Calculated properties

Formula & Symmetry & System & Method & Remark & net magnetic moment μ [μ_B/atom] & measured \\
\hline
Fr$_4$SnPo$_2$Se & C2/c, #15 & - & r²SCAN+rVV10 & - & 0.00 & - \\
cadmium pyroniobate & Ima2, #46 & - & r²SCAN & - & 0.00 & - \\
Cs$_2$PtTe$_2$ & Immm, #71 & - & r²SCAN & - & 0.00 & - \\
LaGaAl & P$\bar{6}$m2, #187 & - & r²SCAN & - & 0.00 & - \\
CsNaRhH5 & Pmm2 & - & r²SCAN & - & 0.00 & - \\
InNbF$_6$ & R$\bar{3}$, #148 & - & r²SCAN & - & 0.00 & - \\
ErVB$_3$ & P2$_1$/m, #11 & - & PBE & 4f moments left out & 0.00 & - \\
Ti$_2$AlGe$_2$ & Pmmn, #59 & - & r²SCAN & - & 0.00 & - \\
Cs$_2$Mn$_3$S$_4$ & Ibam, #72 & - & r²SCAN & - & 0.00 & - \\
ZrIrB & Pnma, #62 & - & PBE & - & 0.00 & - \\
FeSeS & Pmn21 & - & r²SCAN & - & 0.00 & - \\
Cs$_2$Li$_3$CrTe$_4$ & P2$_1$/m, #11 & - & r²SCAN & - & 0.30 & - \\
Cu3NbPdTe4 & P-43m & - & r²SCAN & - & 0.00 & - \\
rutile chromium dioxide & P4$_2$/mnm, #136 & - & r²SCAN+rVV10 & - & 0.67 & saturation moment per atom 0.67 μB (approximate) \\
MnU$_4$N$_5$ & Immm, #71 & - & r²SCAN & the magnetic order is undecided & 0.00 & - \\
RbCrCl$_3$ & Pm$\bar{3}$m, #221 & - & PBE & - & 0.80 & - \\
LiBa$_2$CuH$_6$ & P4/mmm, #123 & - & HSE06 & - & 0.00 & - \\
titanium trihydride & Pm$\bar{3}$n, #223 & - & r²SCAN & - & 0.00 & - \\
Hf$_4$Zr$_4$N & P3m1, #156 & - & r²SCAN & - & 0.00 & - \\
RbNiPdF$_5$ & Amm2, #38 & - & r²SCAN+U & - & 0.00 & - \\
InVMoO$_7$ & R3m, #160 & - & r²SCAN & - & 0.00 & - \\
Ni3Bi & I4/mmm & - & r²SCAN & - & 0.00 & - \\
Pu7Mg5B6 & P31m & - & PBE & - & 0.00 & - \\
VReCl6 & P-1 & - & r²SCAN+U+rVV10 & - & 0.00 & - \\
K$_2$CuSbSe$_4$ & C2, #5 & - & r²SCAN+rVV10 & - & 0.00 & - \\
Mn$_2$VSn & Fm$\bar{3}$m, #225 & - & PBEsol & - & 0.24 & - \\
NaSi2BO6 & P43212 & - & r²SCAN & - & 0.00 & - \\
CsCe$_2$N$_3$ & P$\bar{3}$m1, #164 & - & r²SCAN+rVV10 & - & 0.00 & - \\
copper(II) stannate & R$\bar{3}$, #148 & at the lattice parameters of MnSnO$_3$ & LDA & - & 0.00 & - \\
BaMgZr2S6 & P-31m & - & r²SCAN+rVV10 & - & 0.00 & - \\
Ba$_2$CuO$_2$Cl & R$\bar{3}$m, #166 & - & r²SCAN+rVV10 & - & 0.00 & - \\
cesium octafluororhenate(VII) & P4/nmm, #129 & - & r²SCAN & - & 0.00 & - \\